Simulation summary

Q: What does DFT (r2SCAN) give for tetragonal Ir2 Ni1 Ta1 (I-4m2)?
A: The volume of the conventional unit cell is 112.9 Å³ and the number of atoms in the cell is 8.

Task: estimate the r2SCAN+rVV10 result for CsK2Cu3As2 (R-3m).
Answer: cell volume V (hexagonal axes, 24 atoms) 606.2 Å³

Q: What does hybrid DFT (HSE06) give for CaLa2GeO6 (R-3)?
A: The conventional cell volume (hexagonal axes, Z = 3) is 393.0 Å³.

Task: estimate the r2SCAN+D4 result for monoclinic C3 Cl4 S2 (P2_1/m).
Answer: unit-cell volume 372.4 Å³ and number of atoms in the cell 18

Task: estimate the hybrid DFT (HSE06) result for monoclinic Ca1 F1 S1 (C2/m).
Answer: cell volume V 214.3 Å³, number of formula units Z 4 and volume per atom 17.85 Å³

Q: What does r2SCAN+rVV10 give for L12 Fe3Pt (Pm-3m)?
A: The cell volume (Z = 1) is 52.08 Å³.

Q: What does PET-OMAD-S (machine-learned potential) give for orthorhombic As1 Au1 S1 (Pnma)?
A: The conventional cell volume (12 atoms) is 268.9 Å³.

Q: What does DFT-PBE give for orthorhombic Ge1 Pt2 Si1 (Pmc2_1)?
A: The cell volume is 129.3 Å³ and the number of formula units Z is 2.

Task: estimate the DFT (r2SCAN) result for tetragonal As2 Mg4 N1 (I4/mmm).
Answer: unit cell volume (14 atoms) 234.4 Å³

Q: What does DFT (r2SCAN) give for orthorhombic Nb1 Zn4 (Imma)?
A: The volume of the conventional unit cell is 296.0 Å³ and the number of atoms in the cell is 20.

Q: What does DFT (r2SCAN) give for orthorhombic Co1 Si1 Tb1 (Pnma)?
A: The unit cell volume (12 atoms) is 200.2 Å³.

Q: What does DFT (r2SCAN) give for trigonal Cu1 K1 O4 Y2 (P-3m1)?
A: The volume of the conventional unit cell is 125.3 Å³ and the number of formula units Z is 1.

Q: What does r2SCAN-L give for orthorhombic C3 F3 La1 O9 Y2 (Amm2)?
A: The conventional cell volume (36 atoms) is 409.0 Å³ and the volume per atom is 11.36 Å³.

Task: estimate the PBE+D3(BJ) result for ZrTiSe2Te2 (Pm).
Answer: cell volume V 147.2 Å³, number of formula units Z 1 and volume per atom 24.54 Å³

Q: What does GFN1-xTB (tight binding) give for tetragonal C1 Ge3 (P-4m2)?
A: The unit cell volume (4 atoms) is 73.12 Å³.

Task: estimate the SCAN+rVV10 result for orthorhombic Br4 Cd1 Na2 (Cmmm).
Answer: cell volume V (Z = 2) 391.3 Å³ and volume per atom 27.95 Å³